First-principles data

1. rhombohedral RbNiS2O6 (R-3, No. 148): r2SCAN+U saturation magnetisation μ_0M_s 0.078 T, P(E_F) 100 %
2. CrP2O6 (C2/c): r2SCAN+U bulk-to-shear modulus ratio 1.82, P-wave velocity V_P 5.25 km/s, transverse speed of sound 2.96 km/s, average sound speed v_avg 3.29 km/s, T_D 419 K, amorphous limit of the lattice thermal conductivity 1.1 W m-1 K-1
3. monoclinic Sn2Ir2La (P21/m, No. 11): DFT-r2SCAN shear modulus G 25.1 GPa, elastic modulus (E) 70.7 GPa, ν 0.41, ρ_calc 11.3 g/cm³, bulk modulus 124 GPa, elastic anisotropy index Aᵁ 1.0
4. orthorhombic SnGaY4O (Cmcm, No. 63): DFT-r2SCAN Sn 5s orbital occupancy per atom 1.3, E_F-referenced center of mass of the occupied Sn 5s partial DOS -7.73 eV, Sn 5p orbital occupancy per atom 3.3, E_F-referenced center of mass of the occupied Sn 5p partial DOS -2.27 eV, O 2p orbital occupancy per atom 4.9, E_F-referenced center of mass of the occupied O 2p partial DOS -6.20 eV
5. orthorhombic scandium arsenate (ScAsO4) (Cmcm, No. 63), at T = 600 K: DFT-r2SCAN a-axis κ_ph within one 100 nm crystallite 5.0 W m-1 K-1, lattice thermal conductivity κ_L of an individual 100 nm crystallite along the b axis 3.2 W m-1 K-1, lattice contribution to the thermal conductivity along c within one grain of size 100 nm 4.8 W m-1 K-1
6. tetragonal GaInAg6 (P4/mmm, No. 123): DFT-r2SCAN absorptive part of the interband relative permittivity at 0.5 eV 36, absorptive part of the interband relative permittivity at 0.75 eV 26, absorptive part of the interband relative permittivity at 1 eV 28, absorptive part of the interband relative permittivity at 1.25 eV 24, absorptive part of the interband relative permittivity at 1.5 eV 14, absorptive part of the interband relative permittivity at 2 eV 5.6
7. rhombohedral InSc3S6 (R3, No. 146), missing In atom (V_{In}): DFT-HSE06 trap level E_t − E_v (1+/3−) 1.03 eV, trap depth E_c − E_t (1+/3−) 1.37 eV
8. orthorhombic ZnBa2Si3 (Fmmm, No. 69), Al replacing Zn (Al_{Zn}), 1/4 substitution: r2SCAN+SOC electronic density of states near the Fermi level (within about 0.4 eV) 0.400 states/eV per atom
9. rhombohedral Mg2SrTeO6 (R-3, No. 148): G0W0+BSE electron–hole binding energy of the lowest direct excitonic state 1.290 eV, photon energy of the first optically allowed exciton resonance 5.843 eV, 589 nm refractive index with excitonic contributions included 1.807
10. B82 InNi2: DFT-r2SCAN bare plasma frequency ω_pl 4.23 eV, root mean square (RMS) electron velocity on the Fermi surface 4.54 ×10⁵ m/s, product of electrical resistivity ρ and carrier mean free path λ 12.9 ×10⁻¹⁶ Ω m², lowest Drude plasma frequency 3.00 eV, largest principal value of ω_p 4.72 eV, product of bulk resistivity and mean free path (ρ_0λ) along the optimal axis 10.5 ×10⁻¹⁶ Ω m²
11. tetragonal Ag3Zr4 (I4/mmm, No. 139): DFT-r2SCAN mean atoms-in-molecules (AIM) charge on Ag -0.91 e
12. hexagonal Ba3BO7P (P63mc, No. 186): DFT-r2SCAN (remark: signs depend on the cell's orientation) Pockels coefficient r13 -0.81 pm/V, Pockels coefficient r33 0.62 pm/V, Pockels coefficient r51 0.27 pm/V